First-principles data

## trigonal Al2NbZr3C2 in P3m1, No. 156
PBEsol+DMFT results
γel: 6.920 mJ/(mol K²)

## trigonal Al3Fe2 in P-3m1, No. 164
PBEsol+DMFT results
remark: not the ground state
γel: 36.805 mJ/(mol K²)

## tetragonal AlNbHf2 in P4/mmm, No. 123
r2SCAN results
E above hull: 58 meV/atom
cohesion energy: 5.90 eV atom⁻¹
total DOS at the Fermi energy: 0.90 per eV per atom
γ_band: 8.48 mJ/(mol K²)
ρ: 10.17 g/cc
SOC-corrected formation energy: -0.216 eV atom⁻¹

## rhombohedral Fe17Th2H3 in R-3m, No. 166
r2SCAN results
E above hull: 77 meV/atom
cohesion energy: 4.50 eV atom⁻¹
total DOS at the Fermi energy: 0.52 per eV per atom
γ_band: 26.8 mJ/(mol K²)
ρ: 8.63 g/cc
SOC-corrected formation energy: -0.043 eV atom⁻¹

## monoclinic CuPt2Ca8 in Cm, No. 8
r2SCAN results
E above hull: 86 meV/atom
cohesion energy: 3.31 eV atom⁻¹
total DOS at the Fermi energy: 0.70 per eV per atom
γ_band: 18.1 mJ/(mol K²)
ρ: 3.83 g/cc
SOC-corrected formation energy: -0.391 eV atom⁻¹

## glassy CoB (atomic ratio Co:B = 70:30)
r2SCAN results
remark: a learned potential made the glass
S_vib(300 K): 2.73 k_B per atom
zero-point energy per atom: 55.2 meV/atom

## tetragonal CmPdCuSi2 in I-4m2, No. 119
r2SCAN results
E above hull: 0.0 meV/atom
cohesion energy: 4.96 eV atom⁻¹
total DOS at the Fermi energy: 0.33 per eV per atom
γ_band: 0.93 ×10⁻⁴ k_B/K per atom
ρ: 9.42 g/cc
M_tot: 0.00 μB per formula unit

## Pd4Ge in P-1
r2SCAN results
E above hull: 26 meV/atom
cohesion energy: 4.39 eV atom⁻¹
total DOS at the Fermi energy: 0.47 per eV per atom
γ_band: 5.60 mJ/(mol K²)
ρ: 11.08 g/cc

## orthorhombic InY4Se3 in Cmmm, No. 65
r2SCAN+rVV10 results
E above hull: 31 meV/atom
cohesion energy: 5.19 eV atom⁻¹
total DOS at the Fermi energy: 0.39 per eV per atom
γ_band: 7.44 mJ/(mol K²)
ρ: 5.82 g/cc

## Ta2O2N in P63/m
PET-MAD, harmonic, on a structure that the potential relaxed and DFT didn't results
ω_upper/ω_lower of the lowest phonon gap (MLIP, 1 if none): 1.03
zero-point vibrational energy (ZPVE) from a machine-learning interatomic potential: 69.3 meV/atom
vibrational contribution to the entropy at T = 298 K (ML potential): 94.0 J/(mol K)

## tetragonal AgPtLa6 in I4/mmm, No. 139
r2SCAN results
E above hull: 56 meV/atom
cohesion energy: 4.38 eV atom⁻¹
total DOS at the Fermi energy: 1.04 per eV per atom
γ_band: 19.60 mJ/(mol K²)
ρ: 7.36 g/cc
SOC-corrected formation energy: -0.357 eV atom⁻¹

## monoclinic Sc8P4Se3 in C2/m, No. 12
r2SCAN results
E above hull: 62 meV/atom
cohesion energy: 5.22 eV atom⁻¹
total DOS at the Fermi energy: 0.46 per eV per atom
γ_band: 16.2 mJ/(mol K²)
ρ: 3.92 g/cc